{"compound": "Y2H2IBr3", "space_group": "P3m1", "method": "r2SCAN+rVV10 shifted to the HSE06 gap", "refractive index at 589 nm (E ⊥ c)": 2.25, "refractive index at 589 nm for light polarized along c": 2.17}
{"compound": "C10H9BrO5", "space_group": "P-1", "method": "r2SCAN+rVV10 shifted to the HSE06 gap", "n (λ = 589 nm, E at 25° to a)": 1.56, "index of refraction at 589 nm along a principal axis tilted 11° from b": 1.91, "refractive index at 16° from [001] at a wavelength of 589 nm": 2.02}
{"compound": "Cs2Pt(CO3)2", "space_group": "C2/m", "method": "r2SCAN shifted to the HSE06 gap", "refractive index at 15° from [001] at a wavelength of 589 nm": 1.63, "n (λ = 589 nm, E at 12° to a)": 1.72, "b-axis refractive index at 589 nm": 1.80}
{"compound": "Y2SnCl8", "space_group": "C2/m", "method": "r2SCAN+rVV10 shifted to the HSE06 gap", "refractive index at 42° from [001] at a wavelength of 589 nm": 1.96, "b-axis refractive index at 589 nm": 2.08, "n (λ = 589 nm, E at 41° to a)": 2.12}